Computed values

At the r2SCAN meta-GGA level, La3Ta2N6 (lanthanum tantalum nitride) [I4/mmm, tetragonal] shows an energy above the ground-state hull of 0.0 meV/atom, an E_coh of 6.77 eV/atom, a total density of states (TDOS) at EF of 0.16 per eV per atom, a bare Sommerfeld coefficient of 4.2 mJ/(mol K²), a ρ_calc of 8.57 g cm⁻³ and a DFT+SOC formation energy of -1.642 eV/atom.
According to r2SCAN meta-GGA, DyCu2Ge2 (dysprosium copper germanide) [I4/mmm, tetragonal] has an energy above the ground-state hull of 0.0 meV/atom, a total density of states (TDOS) at EF of 0.22 per eV per atom, a bare Sommerfeld coefficient of 2.55 mJ/(mol K²) and a ρ_calc of 8.72 g cm⁻³.
According to r2SCAN meta-GGA, Ca2Cu5Ga4 intermetallic [Fmmm, orthorhombic] has an energy above the ground-state hull of 45 meV/atom, an E_coh of 3.46 eV/atom, a total density of states (TDOS) at EF of 0.37 per eV per atom, a bare Sommerfeld coefficient of 9.6 mJ/(mol K²) and a ρ_calc of 5.99 g cm⁻³.
At the r2SCAN meta-GGA level, Ta2Co3Rh3 [Pmmm] shows an energy above the ground-state hull of 20 meV/atom, an E_coh of 6.16 eV/atom, a total density of states (TDOS) at EF of 0.54 per eV per atom, a bare Sommerfeld coefficient of 10.16 mJ/(mol K²), a ρ_calc of 13.11 g cm⁻³ and a DFT+SOC formation energy of -0.365 eV/atom.
According to r2SCAN meta-GGA, CeCoC2 (cerium cobalt carbide) [Cc, monoclinic] has an energy above the ground-state hull of 0.0 meV/atom, an E_coh of 6.31 eV/atom, a total density of states (TDOS) at EF of 0.65 per eV per atom, a bare Sommerfeld coefficient of 6.16 mJ/(mol K²) and a ρ_calc of 7.25 g cm⁻³.
According to r²SCAN+rVV10, rhombohedral Ir3Te8 has an energy above the ground-state hull of 1 meV/atom, an E_coh of 4.19 eV/atom, a total density of states (TDOS) at EF of 0.31 per eV per atom, a bare Sommerfeld coefficient of 8.0 mJ/(mol K²), a ρ_calc of 9.85 g cm⁻³ and a DFT+SOC formation energy of -0.279 eV/atom.
According to r2SCAN meta-GGA, SrNb3S6 (strontium niobium sulfide) [P6_3/mcm, hexagonal] has an energy above the ground-state hull of 0.0 meV/atom, an E_coh of 5.48 eV/atom, a total density of states (TDOS) at EF of 0.39 per eV per atom, a bare Sommerfeld coefficient of 9.1 mJ/(mol K²) and a ρ_calc of 4.16 g cm⁻³.
According to r2SCAN meta-GGA, Y6PdAg5 intermetallic [Cmmm, orthorhombic] has an energy above the ground-state hull of 8 meV/atom, an E_coh of 4.01 eV/atom, a total density of states (TDOS) at EF of 0.57 per eV per atom, a bare Sommerfeld coefficient of 16.2 mJ/(mol K²) and a ρ_calc of 6.98 g cm⁻³.
At the r2SCAN meta-GGA level, V3CrMn4 [P4/mmm] shows an energy above the ground-state hull of 0.0 meV/atom, an E_coh of 3.98 eV/atom, a total density of states (TDOS) at EF of 0.47 per eV per atom, a bare Sommerfeld coefficient of 8.80 mJ/(mol K²) and a ρ_calc of 6.49 g cm⁻³.
At the r2SCAN meta-GGA level, YPtAl4Ge2 (yttrium platinum aluminum germanide) [R-3m, rhombohedral] shows an energy above the ground-state hull of 0.0 meV/atom, an E_coh of 4.74 eV/atom, a total density of states (TDOS) at EF of 0.18 per eV per atom, a bare Sommerfeld coefficient of 3.44 mJ/(mol K²), a ρ_calc of 5.73 g cm⁻³ and a DFT+SOC formation energy of -0.747 eV/atom.
At the r²SCAN+rVV10 level, CsAgPaSe4 (cesium silver protactinium selenide) [P2_1/m, monoclinic] shows an energy above the ground-state hull of 52 meV/atom, an E_coh of 4.24 eV/atom, a total density of states (TDOS) at EF of 0.12 per eV per atom, a bare Sommerfeld coefficient of 1.96 mJ/(mol K²), a ρ_calc of 6.61 g cm⁻³ and a DFT+SOC formation energy of -1.160 eV/atom.
According to r2SCAN meta-GGA, Pd8Au2As (palladium gold arsenide) [P4/mmm, tetragonal] has an energy above the ground-state hull of 0.0 meV/atom, an E_coh of 4.05 eV/atom, a total density of states (TDOS) at EF of 0.65 per eV per atom, a bare Sommerfeld coefficient of 16.9 mJ/(mol K²), a ρ_calc of 12.62 g cm⁻³ and a DFT+SOC formation energy of -0.193 eV/atom.